Na3PaF8 (I4/mmm), electrons; r²SCAN + spin-orbit coupling (remark: The electrons are so heavy that they may hop rather than move in bands, which the calculation assumes); Seebeck coefficient at 600 K (doping 1e+18 per cm³): -860 μV/K; Seebeck coefficient at 600 K (doping 1e+19 per cm³): -661 μV/K; Seebeck coefficient at 600 K (doping 1e+20 per cm³): -463 μV/K; Seebeck coefficient at 600 K (doping 1e+21 per cm³): -261 μV/K
Nb3AsP6O24 (R3); DFT (r2SCAN); elastic constant (C15): -2.2 GPa
NaAg3SiSe4 (P-43m), on the lattice of NaAg3TiSe4; DFT (r2SCAN); lowest optical phonon at the zone centre (negative if imaginary): -40.58 cm⁻¹; birefringence (extraordinary less ordinary index): 0.000
RhNa6F12 (P-1); DFT (r2SCAN); effective density of valence states at 300 K: 8.7e+20 per cm³; distance to the next valence band of its spin: 0.08 eV; distance to the valence top of the other spin: 0.18 eV